Q: What does r²SCAN give for tetragonal Mn₂RuPt₉ [P4/mmm, #123]?
A: The total spin moment is 13.63 μB per formula unit.

Q: What does r²SCAN give for MnCo6Al5 [Cmmm]?
A: The net moment is 0.00 μB/formula unit.

Q: What does r2SCAN+U+rVV10 give for monoclinic RbZnNiCl₆ [C2, #5]?
A: The total magnetic moment is 0.00 μB per formula unit.

Task: estimate the PBEsol result for PbFCl-type NdSeF (remark: other calculations of this phase find no net moment).
Answer: total spin moment 3.0 μB per formula unit